First-principles data

## CuPt2NiAl4 [Cmmm]
GGA-PBEsol results
E_f: -0.71 eV per atom